DFT results

Ac₂Na₃PrTe₆ in C2/m, no. 12 | HSE06 (remark: 4f levels left out) | computed direct band gap 2.19 eV | computed band gap in the presence of spin-orbit coupling 1.82 eV | computed lowest direct bandgap including spin-orbit interaction 1.97 eV
NbO₄Sb in Pna2₁, no. 33, O vacancy (V_O), site at 0.08 0.7 0.44, multiplicity 4, Wyckoff letter a | r2SCAN with HSE06 band edges (remark: further charges may be stable) | (0/+2) transition level above the valence band 2.95 eV | (0/+2) transition level below the conduction band 0.78 eV
Rb2SrP4O12 in I-4 | r2SCAN | density of states effective mass for electrons 0.52 m₀ | conduction-band effective DOS at 300 K 9.5e+18 cm⁻³ | energy of the next conduction band above the lowest one 1.90 eV | mh* 25 m₀ | DOS effective mass m*_DOS (holes) 23 m₀ | effective density of states in the valence band at 300 K 2.7e+21 cm⁻³
a-Hf-W-La-Ta-O (cation ratio Hf:W:La:Ta = 57:30:8:5) | r2SCAN with HSE06's shift (remark: a learned potential made the glass) | computed optical band gap Eg from the Tauc plot 4.338 eV | n (λ = 633 nm) 2.036
Al₄Co₄Ge₃Mg₄MnO₂₄ in R3̄, no. 148 | r2SCAN | largest atomic magnetic moment 2.58 μB | μ0M 0.00 T | energy advantage of parallel spin alignment over the best alternative arrangement -28 meV per magnetic atom
S₅Sc₆Si in C2/m, no. 12 | r2SCAN | N(EF) 0.42 per eV per atom
Cl₃CsInTl in C2/m, no. 12 | r2SCAN+rVV10 | normalized first moment of the occupied In 5s projected density of states about the VBM -3.12 eV | In 5p orbital occupancy per atom 1.1 | Cl 3p orbital occupancy per atom 5.5 | normalized first moment of the occupied Cl 3p projected density of states about the VBM -3.14 eV
Zr-Cu metallic glass (27 at.% Cu, balance Zr) | r2SCAN (remark: a learned potential made the glass) | ρ 6.914 g cm⁻³ | mean coordination 12.2 | avg. bond length 3.054 angstrom | formation energy 0.019 eV atom⁻¹
Nb₃S₄ in P3̄m1, no. 164 | r2SCAN+rVV10 | unscreened Drude ħω_p 4.07 eV | minimum principal-axis bare plasma energy ħω_p,min 1.26 eV | lowest-energy plasmon 10.42 eV | αs (opaque sample) 54 % | visible light transmission (VLT) through a 10 nm film 36 % | width of the hyperbolic region 0.56 eV
Ca₂O₆TaV in P1̄, no. 2 | r2SCAN+U | heat of formation -3.23 eV atom⁻¹
Al₄GaPSb₄ in R3m, no. 160 | MACE-MPA-0 (machine-learned potential) | V/N 27.8 Å³ per atom
orthorhombic MoO₃(100) with an orthorhombic PtSi(100) overlayer | r2SCAN+rVV10 with HSE06 band edges (remark: this method failed a lab check: a barrier's change between two metals on one substrate) | n-SBH 0.24 eV | p-SBH 2.96 eV
α-quartz O₂Si, C-Na pair (C_O–Naᵢ) | r2SCAN (remark: C_O–Na_i(+2) may not be converged) | pairing energy for C_O (q = +1) + Naᵢ (q = +1) -> (C_O–Naᵢ) (q = +2) (isolated defects minus complex) -0.22 eV
Cs2Tb6N2Te7 in C2/m | Meep, on r2SCAN+rVV10 with the gap of HSE06 | extinction ratio of the wire grid at 193 nm 26.8 dB | WGP transmittance at 193 nm 28 %
Br₆PbPt in C2/c, no. 15 | r2SCAN+rVV10 (remark: has imaginary modes; without LO-TO splitting) | highest Γ-point phonon frequency 237 cm^-1
MoS₃TaTe in P3m1, no. 156 | PBEsol+DMFT | max. long-lived d moment (PM state) 0.077 μB | maximum instantaneous local moment of a d shell 1.744 μB | ratio of the quasiparticle effective mass to the band mass 1.008
Tl9GdSe6 in I4/m | r2SCAN+rVV10 | average net Bader charge per Tl atom 0.46 e | average net Bader charge per Gd atom 1.82 e | average net Bader charge per Se atom -1.00 e
CaCl₄CsLi in P2₁/m, no. 11 | r2SCAN + spin-orbit coupling | valence-band spin splitting Δv 0.00 meV | valence-band spin-splitting strength αv 0.00 eV Å | spin-orbit-induced spin splitting in the conduction band 0.00 meV | conduction band spin splitting parameter αc 0.00 eV Å
Pt7Sb in Fm-3m | r2SCAN | median-to-maximum ratio of the plasma frequencies along the three principal axes 1 | flat-surface absorptance averaged over the solar spectrum 32 % | visible light transmission (VLT) at 10 nm film thickness 18 % | LSPR quality factor −ε′/ε″ (λ = 532 nm) 0.343 | R at 532 nm 63 % | reflectivity difference ΔR between polarisations at λ = 532 nm 0 points
Cl₆Fr₂InTl₃ in Amm2, no. 38 | r2SCAN | V/N 37.8 Å³ per atom
CdSe₂Zn in Cm, no. 8, Zn vacancy (V_Zn), 2a site, fractional coordinates 0.49, 0, 0.48, growth limit where the defect forms most readily | r2SCAN+rVV10 with HSE06 band edges (remark: further charges may be stable) | defect formation enthalpy with the Fermi energy at midgap 1.40 eV
ScInSeS in R3m | r2SCAN (remark: signs depend on the cell's orientation) | frequency-doubling coefficient d33 -67.4 pm/V | frequency-doubling coefficient d22 24.2 pm/V | frequency-doubling coefficient d31 5.42 pm/V
O1-NiO2 in P-3m1, Ni vacancy | r2SCAN+rVV10 with HSE06 band edges (remark: further charges may be stable) | (0/+1) donor level above the valence band 1.10 eV | (0/+1) donor level below the conduction band 1.38 eV | (−1/0) acceptor level above the valence band 1.75 eV | (−1/0) acceptor level below the conduction band 0.73 eV | (−2/−1) double acceptor level above the valence band 2.14 eV | (−2/−1) double acceptor level below the conduction band 0.34 eV
MoNbRhTi in P4mm, no. 99 | r2SCAN | absorption cross section per particle volume (C_abs/V) for a small sphere immersed in water, 400 to 700 nm 10 μm²/μm³ | absorption cross section per particle volume (C_abs/V) for a small sphere immersed in water, 700 to 1350 nm 2.7 μm²/μm³